DFT results

MACE-MPA-0 (machine-learned potential) run on Ge1 O8 Si2 Sn1 [Pmmm, orthorhombic] finished: volume of the conventional unit cell = 115.0 Å³, number of formula units Z = 1
rVV10 run on Sb2 Se2 Te1 [R-3m, rhombohedral] finished: volume of the conventional unit cell (hexagonal axes, 15 atoms) = 450.4 Å³, volume per atom = 30.02 Å³
r2SCAN meta-GGA run on Th1 Tl3 [Pm-3m, cubic] finished: volume of the conventional unit cell (Z = 1) = 110.8 Å³
r2SCAN meta-GGA run on I1 S2 Tl5 [I4/mcm, tetragonal] finished: volume of the conventional unit cell = 1025 Å³, number of atoms in the cell = 32
r2SCAN+rVV10 run on Mg1 S2 V1 [R-3m, rhombohedral] finished: volume of the conventional unit cell (hexagonal axes) = 200.2 Å³, number of formula units Z = 3
DFT (PBE) run on Ga5P3As2 [R3m] finished: volume of the conventional unit cell (hexagonal axes) = 658.7 Å³, number of formula units Z = 3, volume per atom = 21.96 Å³
DFT (PBEsol) run on Au1 Pd1 Ti1 [I4mm, tetragonal] finished: volume of the conventional unit cell (6 atoms) = 93.76 Å³, volume per atom = 15.63 Å³
r2SCAN meta-GGA run on BaAg2In2 [I4/mmm] finished: volume of the conventional unit cell (Z = 2) = 270.2 Å³, volume per atom = 27.02 Å³
DFT (PBE) run on Ni1 Pt3 Si2 Ti2 [Pm, monoclinic] finished: volume of the conventional unit cell = 119.3 Å³, number of formula units Z = 1
MACE-MPA-0 (machine-learned potential) run on Al1 As1 In3 P3 [Pmm2, orthorhombic] finished: volume of the conventional unit cell = 205.9 Å³, number of formula units Z = 1, volume per atom = 25.73 Å³
optB88-vdW run on TaNb3Mo4 [Pmmm] finished: volume of the conventional unit cell = 135.0 Å³, number of formula units Z = 1
DFT-LDA run on Mo6PtCu [Pm-3] finished: volume of the conventional unit cell (8 atoms) = 115.7 Å³, volume per atom = 14.47 Å³
PET-OMAD-S (machine-learned potential) run on Al3BP4 [Cm] finished: volume of the conventional unit cell (Z = 2) = 288.9 Å³, volume per atom = 18.06 Å³
PET-OMAD-S (machine-learned potential) run on C2 Ta1 Ti1 [R-3m, rhombohedral] finished: volume of the conventional unit cell (hexagonal axes) = 125.0 Å³, number of formula units Z = 3
r2SCAN meta-GGA run on Bi1 In1 [P4/nmm, tetragonal] finished: volume of the conventional unit cell (4 atoms) = 126.5 Å³, volume per atom = 31.62 Å³
r2SCAN meta-GGA run on Co2 Cr3 K1 S8 [C2/m, monoclinic] finished: volume of the conventional unit cell (28 atoms) = 486.4 Å³